Calculated properties

CdZn$_{4}$O$_{5}$ (#119), Cr on the Zn site, 4e (0, 0, 0.39)
functional: r²SCAN with HSE06 band edges
remark: further charges may be stable
trap depth E$_{c}$ − E$_{t}$ (3+/2+): 1.84 eV

Fm-3m CsF(100) on P63/mmc MoSe2(0001)
functional: r²SCAN+rVV10
ideal work of separation (W$_{sep}$): 0.247 J m⁻²
shortest distance across the interface: 3.77 Å
interface dipole potential step ΔV: -0.137 eV

ZrNb$_{5}$ (#65)
functional: DFT-PBEsol
lowest Γ-point phonon frequency excluding acoustic modes (imaginary reported as negative): 109.6 cm^-1

Ba$_{2}$AuCu (#225), cell parameters taken from Ca$_{2}$AuCu
functional: SevenNet-l3i5 (machine-learned potential)
lowest Γ-point phonon frequency excluding acoustic modes (imaginary reported as negative): 84.33 cm^-1

Hf$_{7}$SiO$_{16}$ (#1), start: r²SCAN
functional: GW (G0W0@r²SCAN)
computed bandgap energy: 6.66 eV

Mg$_{2}$Pd$_{2}$CuZn$_{5}$ (#127)
functional: DFT-r2SCAN
worst-axis ρ$_{0λ}$: 14.1 ×10⁻¹⁶ Ω m²

In2GaAlP4 (Cm), -3.6% biaxial strain in the (100) plane
functional: M06
computed bandgap energy: 2.28 eV
lab value: unstrained Al0.25Ga0.25In0.5P (alloy, F-43m): band gap 2.25 eV (disordered alloy, at direct-indirect crossover composition)

AsS$_{2}$ (#4)
functional: r²SCAN+rVV10
E$_{f}$: -0.12 eV atom⁻¹

Y$_{3}$Ru$_{2}$Pt (#123)
functional: DFT-r2SCAN
volume: 20.0 Å^3/atom

As$_{2}$Se$_{3}$ (#11)
functional: r²SCAN+rVV10
single-crystal elastic constant C46: -5.3 GPa

LaIn$_{3}$Se$_{6}$ (#11)
functional: r²SCAN+rVV10
shear modulus G: 22.4 GPa
Young's modulus (Y): 59.7 GPa
transverse contraction ratio: 0.33
density: 6.22 g/cm^3
bulk modulus (K): 59.0 GPa
universal anisotropic index: 0.50

SrPbCdO$_{2}$Cl$_{2}$ (#8)
functional: DFT-r2SCAN
average Bader volume per Sr atom: 18.4 Å^3
average Bader volume per Pb atom: 25.1 Å^3
average Bader volume per Cd atom: 16.7 Å^3
average Bader volume per O atom: 15.1 Å^3
average Bader volume per Cl atom: 30.6 Å^3

K2NaTlBr4 (P2/m)
functional: r²SCAN+rVV10
E_above_hull: 31 meV per atom
cohesive energy per atom: 3.05 eV atom⁻¹
density: 3.91 g/cm^3
energy of formation including the spin-orbit interaction: -1.625 eV atom⁻¹

Y5Tl4In (P4/mmm)
functional: DFT-r2SCAN
EFG V$_{zz}$ (In): -0.95 ×10²¹ V/m²
electric field gradient asymmetry η at the indium nucleus: 0.00
In NQCC (absolute value): 17.7 MHz
maximum indium nuclear quadrupole resonance (NQR) frequency: 2.96 MHz

Rb$_{2}$RhF$_{6}$ (#164)
functional: DFT-HSE06
computed bandgap energy: 2.32 eV

Fe$_{4}$Ni$_{7}$Rh (#2)
functional: DFT-r2SCAN
N_3d(E$_{F}$) of Fe in states/(eV·Fe atom): 0.59
N_3d(E$_{F}$) of Ni in states/(eV·Ni atom): 0.56
N_4d(E$_{F}$) of Rh in states/(eV·Rh atom): 0.46